Calculated properties

formula & space group & system & functional & result \\
\hline
ZnIn2TiO6 & R3 & -4.5% uniaxial strain along [0001] & DFT-r2SCAN & lowest optical phonon frequency at Γ (imaginary shown as negative) 123.1 cm⁻¹; relative permittivity ε$_{r}$ (electronic contribution, averaged over directions) 4.948; n$_{avg}$ (long-wavelength limit, mean over directions) 2.224; optical anisotropy Δn (n$_{e}$ − n$_{o}$) -0.149 \\
orthorhombic HgZnS$_{2}$ & Pmn2$_{1}$ & (001) plane strained biaxially by +0.75% & Stillinger-Weber (force field) & lowest optical phonon frequency at Γ (imaginary shown as negative) 29.37 cm⁻¹ \\
rhombohedral AgBa$_{2}$NaBr$_{6}$ & R3 & - & r2SCAN+D3(BJ)-ATM & lowest optical phonon frequency at Γ (imaginary shown as negative) 44.09 cm⁻¹; relative permittivity ε$_{r}$ (electronic contribution, averaged over directions) 3.187; n$_{avg}$ (long-wavelength limit, mean over directions) 1.785; optical anisotropy Δn (n$_{e}$ − n$_{o}$) -0.027 \\
rhombohedral AlIn$_{3}$P$_{3}$Sb & R3m & +3.38% shear, axes [0001] and [11-20] & DFT-PBEsol & lowest optical phonon frequency at Γ (imaginary shown as negative) 30.78 cm⁻¹ \\
Y3HfAl8 & P3m1 & - & DFT-PBEsol & lowest optical phonon frequency at Γ (imaginary shown as negative) 96.35 cm⁻¹; phonon-limited in-plane resistivity ρ$_{ab}$ at 300 K 28.50 μΩ·cm; e-ph resistivity at 300 K (I ∥ c) 43.80 μΩ·cm; electron-phonon coupling constant λ 0.269; electronic MFP λ$_{e}$ (T = 300 K) 7.160 nm \\
orthorhombic Rh$_{2}$Ti & Cmmm & (001) plane strained biaxially by +1% & HISS & lowest optical phonon frequency at Γ (imaginary shown as negative) 99.05 cm⁻¹ \\
monoclinic AgAu$_{2}$Cu$_{2}$ & C2/c & (001) plane strained biaxially by -0.75% & PET-OMat-S (machine-learned potential) & lowest optical phonon frequency at Γ (imaginary shown as negative) 30.96 cm⁻¹ \\
B1 tantalum monocarbide & - & (110) plane strained biaxially by -1% & DFT-HSE06 & lowest optical phonon frequency at Γ (imaginary shown as negative) 569.4 cm⁻¹ \\
MgAg2SiS4 & I-42m & at 1 GPa & r2SCAN+D3(BJ) & lowest optical phonon frequency at Γ (imaginary shown as negative) 46.96 cm⁻¹; relative permittivity ε$_{r}$ (electronic contribution, averaged over directions) 5.344; n$_{avg}$ (long-wavelength limit, mean over directions) 2.312; optical anisotropy Δn (n$_{e}$ − n$_{o}$) 0.150 \\
monoclinic PbNiZr$_{2}$ & P2$_{1}$/m & - & DFT-HSE06 & lowest optical phonon frequency at Γ (imaginary shown as negative) 42.03 cm⁻¹ \\
Ta2FeCoCu4 & Cmmm & - & DFT-PBEsol & lowest optical phonon frequency at Γ (imaginary shown as negative) 29.75 cm⁻¹ \\
beta-V2O5 & P21/m & - & PET-MAD-S 1.6+D3(BJ) (machine-learned potential) & lowest optical phonon frequency at Γ (imaginary shown as negative) 97.21 cm⁻¹ \\